First-principles data

orthorhombic Ca2TaN3 (Cmc21, orthorhombic)
functional: r2SCAN
remark: signs depend on the cell's orientation
electro-optic coefficient r23: -1.25 pm/V
electro-optic coefficient r42: -1.21 pm/V
electro-optic coefficient r33: 0.84 pm/V
electro-optic coefficient r13: -0.70 pm/V
electro-optic coefficient r51: -0.33 pm/V

Na2ZnSi2O6 (Fdd2)
functional: r2SCAN
remark: signs depend on the cell's orientation
electro-optic coefficient r23: 1.01 pm/V
electro-optic coefficient r13: 0.66 pm/V
electro-optic coefficient r42: 0.31 pm/V
electro-optic coefficient r33: 0.22 pm/V
electro-optic coefficient r51: 0.03 pm/V

monoclinic Si2Te3S (Cm, monoclinic)
functional: r²SCAN and r²SCAN+rVV10
remark: signs depend on the cell's orientation
electro-optic coefficient r53: 0.38 pm/V
electro-optic coefficient r21: -0.36 pm/V
electro-optic coefficient r62: -0.20 pm/V
electro-optic coefficient r51: -0.18 pm/V

tetragonal Nb2FeNiSn2 (I-42d, tetragonal)
functional: r2SCAN
remark: signs depend on the cell's orientation
electro-optic coefficient r63: 2.68 pm/V
electro-optic coefficient r41: 2.22 pm/V